First-principles data

DFT (r2SCAN) predicts that HfV₂H₄ in I4₁/a has a V_zz at the Hf nucleus of 1.76 ×10²¹ V/m², a Hf-site field-gradient asymmetry parameter of 0.00, a Hf NQCC (absolute value) of 144 MHz, a highest ν_NQR(Hf) of 30.8 MHz, a V_zz at the V nucleus of -5.87 ×10²¹ V/m² and a V-site field-gradient asymmetry parameter of 0.19.